Calculated properties

[r2SCAN with HSE06 band edges] Mg₅ZnO₆ [C2/m, No. 12], Znᵢ defect (remark: further charges may be stable): (2+/+) defect level above the top of the valence band = 3.88 eV, (2+/+) defect level below the bottom of the conduction band = 1.62 eV, (+/0) defect level above the top of the valence band = 4.55 eV, (+/0) defect level below the bottom of the conduction band = 0.95 eV
[r²SCAN] Sc₂Cd₃In₃ [Pmmm, No. 47]: K0 = 70 GPa
[PBEsol] Ca2Ga2Al2Se3S5 [P1] (remark: doubtful: this method may have relaxed the cell to another structure than the given one): calculated band gap Eg = 1.33 eV
[GW (G₀W₀@r2SCAN)] BaBe₂N₂ [I4/mcm, No. 140]: calculated Eg^dir = 2.76 eV, quasiparticle renormalization factor Z at the VBM = 0.76, quasiparticle weight at the conduction band minimum = 0.82, calculated Eg (with SOC) = 2.72 eV, calculated Eg^dir (with SOC) = 2.76 eV
[r²SCAN] Ga₅Ge [Cmmm, No. 65]: interband imaginary permittivity ε″ at 3 eV = 6.6, interband imaginary permittivity ε″ at 5 eV = 1.3
[r2SCAN+rVV10 with HSE06 band edges] Ru(0001) on Hf-ended SrHfO3(101) (orthorhombic perovskite structure): barrier height ΦBn = 2.76 eV
[r²SCAN] Rb₃Tl₂PaO₆ [P3̄m1, No. 164]: calculated Eg (with SOC) = 0.00 eV
[r2SCAN+rVV10] Sn₅SiC₄ [R3m, No. 160], under 4 GPa pressure: length of lattice vector a = 3.080 angstrom, c-axis lattice parameter = 59.64 angstrom, ρ_calc = 6.808 g/cm^3, mean nearest-neighbor separation = 2.185 angstrom, minimum first-shell distance around C = 1.499 angstrom, distance from C to its farthest first-shell neighbor = 1.864 angstrom
[r2SCAN+SOC] LaAg₃Al [I4mm, No. 107], In_Al defect, substitution level 1/5: energy of substitution = 0.06 eV
[r²SCAN] In2UO6 [P321]: ΔEf = -2.42 eV per atom
[HSE06] BaFeBr4 [I4122]: calculated band gap Eg = 3.54 eV
[r2SCAN shifted to the HSE06 gap] LiInTeS₄ [Imma, No. 74]: calculated absorption threshold measured from the band-gap energy = 0.54 eV, lowest photon energy with direct absorption coefficient α_dir ≥ 10 μm⁻¹ = 2.36 eV, direct contribution to the absorption coefficient at 589 nm = 4.8 per μm, photovoltaic efficiency limit of a 0.5 μm film from direct optical transitions = 16.7 %
[r²SCAN] La₇RhPt₄ [Cm, No. 8]: stiffness coefficient c46 = 1.8 GPa
[r²SCAN] CaCu₆Ga₂ [P4/mmm, No. 123]: cell volume per atom = 14.8 Å³ per atom
[r2SCAN+U] RbZnPuF₆ [Imma, No. 74]: distance to the convex hull = 85 meV/atom, ρ_calc = 5.76 g/cm^3
[PET-MAD-S 1.6 (machine-learned potential)] Al₅N₃PAs [Imm2, No. 44] (remark: without LO-TO splitting): top zone-centre optical mode = 678 cm^-1
[r²SCAN] PdPt4Sb2 [P4/mmm], 121Sb Mössbauer spectrum: ⟨δ⟩ relative to InSb = 1.38 mm/s
[LDA] Ag₂PdO₂ [Immm, No. 71] (remark: doubtful: it includes the strain energy of another functional's geometry): ΔEf = -0.30 eV per atom
[r²SCAN] CaGe(PO₄)₂ [C2/m, No. 12]: average QTAIM atomic volume of Ca = 12.5 Å3, average QTAIM atomic volume of Ge = 5.8 Å3, average QTAIM atomic volume of P = 2.8 Å3, average QTAIM atomic volume of O = 14.3 Å3
[r²SCAN] Mn₄Ni₁₅Zn [P4/mmm, No. 123]: Fermi-level density of states = 0.51 per eV per atom
[r2SCAN+rVV10] (NO₂)₂(S₃O₁₀) [Cc, No. 9]: distance to the convex hull = 0.0 meV/atom, E_coh = 3.95 eV per atom, ρ_calc = 2.32 g/cm^3
[r2SCAN+rVV10] Bi₆WO₁₂ [R3̄, No. 148], at a temperature of 300 K: intragranular κ_lat along the a axis (grain size 100 nm) = 1.4 W/(m·K), b-axis κph within one 100 nm crystallite = 1.4 W/(m·K), κL ∥ c (within one 100 nm grain) = 2.3 W/(m·K)
[r²SCAN] YbNi5Si3 [Pnma]: Fermi-level density of states = 0.80 per eV per atom
[r2SCAN+rVV10] Ba₆Ti₄O₁₃(O₂) [Pmma, No. 51]: ΔEf = -3.28 eV per atom